Simulation summary

1. Pt2MoW [Pmm2]: EAM (force field) unit cell volume 65.50 Å³, number of formula units Z 1
2. Si3As4 [P-43m]: rev-vdW-DF2 unit cell volume (7 atoms) 154.4 Å³, volume per atom 22.06 Å³
3. CuMgLuAs2 [P3m1]: r²SCAN unit cell volume (5 atoms) 99.50 Å³
4. AlInS2 [R3m]: LDA unit cell volume (hexagonal axes) 228.2 Å³, number of atoms in the cell 12, volume per atom 19.02 Å³
5. TlIn5S6 [P21/m]: r²SCAN unit cell volume (24 atoms) 617.0 Å³
6. SnIrCoMn [F-43m]: r²SCAN unit cell volume 234.2 Å³, number of atoms in the cell 16, volume per atom 14.64 Å³
7. Bi3La4Te [I4/mmm]: r2SCAN+rVV10 unit cell volume 570.9 Å³, number of formula units Z 2
8. Ti3Rh6Al [P21/m]: r²SCAN unit cell volume (20 atoms) 284.2 Å³
9. WBaN3 [C2/m]: GGA-PBEsol unit cell volume 332.2 Å³, number of formula units Z 4, volume per atom 16.61 Å³
10. TiLaNO2 [Pmma]: GGA-PBEsol unit cell volume (Z = 2) 121.1 Å³
11. BaLiOH [P4/nmm]: MACE-MPA-0 (machine-learned potential) unit cell volume 119.5 Å³, number of atoms in the cell 8, volume per atom 14.94 Å³
12. Al2GaScO6 [P-3m1]: GGA-PBE unit cell volume 102.6 Å³, number of formula units Z 1
13. PdZr3Si3 [C2/m]: r²SCAN unit cell volume (28 atoms) 483.8 Å³, volume per atom 17.28 Å³
14. germanium(IV) sulfide-II: vdW-DF-cx unit cell volume 271.5 Å³, number of atoms in the cell 12
15. Ti4ZnGaC2 [P-6m2]: GGA-PBE unit cell volume 110.9 Å³, number of atoms in the cell 8, volume per atom 13.86 Å³
16. SnMgSe [P3m1]: r2SCAN+rVV10 unit cell volume (78 atoms) 2264 Å³, volume per atom 29.03 Å³
17. Zr7Co3 [P63mc]: r²SCAN unit cell volume (Z = 2) 384.4 Å³
18. CuAu-ordered GaInSb2: PBEsol+D3(BJ) unit cell volume 121.3 Å³, number of formula units Z 1
19. Ni5Sc [Cmmm]: r²SCAN unit cell volume (Z = 2) 141.7 Å³
20. Lu2Ru2O7 [Fd-3m]: r²SCAN unit cell volume 1022 Å³, number of atoms in the cell 88
21. Y2AlInN4 [Cm]: PET-OMAD-S+D3(BJ) (machine-learned potential) unit cell volume 195.0 Å³, number of atoms in the cell 16
22. AuCu2Cl3 [P-3m1]: GGA-PBEsol unit cell volume 102.6 Å³, number of formula units Z 1
23. Pd5MgP [P4/mmm]: r²SCAN unit cell volume 105.5 Å³, number of atoms in the cell 7, volume per atom 15.07 Å³
24. YScCTe [P-3m1]: HSE06 unit cell volume (8 atoms) 161.0 Å³
25. CaB2C6 [Fmm2]: HSEsol unit cell volume (36 atoms) 403.9 Å³
26. ZnMgCaCs3As3 [Aem2]: HSE06+D3 unit cell volume 1067 Å³, number of atoms in the cell 36, volume per atom 29.63 Å³
27. Mn6Cr2Zr3Hf [R3m]: SevenNet-0 (machine-learned potential) unit cell volume (hexagonal axes) 524.4 Å³, number of formula units Z 3
28. hcp La [P63/mmc]: GGA-PBEsol unit cell volume (2 atoms) 69.15 Å³, volume per atom 34.57 Å³
29. AlGa2BSb4 [R3m]: PET-OMat-S (machine-learned potential) unit cell volume (hexagonal axes) 650.2 Å³, number of formula units Z 3
30. NaLiN6 [P-1]: r²SCAN unit cell volume 98.56 Å³, number of formula units Z 1, volume per atom 12.32 Å³
31. In2F [P-3m1]: GGA-PBEsol unit cell volume (Z = 1) 61.04 Å³
32. beta-beryllia: r2SCAN+D3(BJ) unit cell volume (8 atoms) 56.28 Å³